First-principles data

Formula	Symmetry	Case	Theory	Share of the lattice thermal conductivity that is tunnelling between modes at 300 K by the Boltzmann equation in a learned potential [%]	Share of the heat-carrying phonons' scattering that is by four-phonon collisions at 300 K by the Boltzmann equation in a learned potential [%]	Free path beyond which half of the heat is carried at 300 K by the Boltzmann equation in a learned potential [nm]	Lattice thermal conductivity along a at 300 K by the Boltzmann equation in a learned potential [W/(m K)]	Lattice thermal conductivity along b at 300 K by the Boltzmann equation in a learned potential [W/(m K)]	Lattice thermal conductivity along c at 300 K by the Boltzmann equation in a learned potential [W/(m K)]
α-zinc phosphate	#15	temperature: 300	Boltzmann equation in PET-MAD, on a structure that the potential relaxed and DFT didn't	15.52	21.4	15.5	2.07	2.28	1.82
Cs₂RbAg₂GaS₄	#14	temperature: 300	Boltzmann equation in PET-MAD, on a structure that the potential relaxed and DFT didn't	50.69	13.1	4.5	0.30	0.29	0.22
RhSbTe	#198	temperature: 300	Boltzmann equation in PET-MAD, on a structure that the potential relaxed and DFT didn't	1.47	4.1	91.6	17.70	17.70	17.70